Q: What does AM05 give for 4H-SiC [P63mc]?
A: The unit-cell volume is 83.51 Å³ and the number of formula units Z is 4.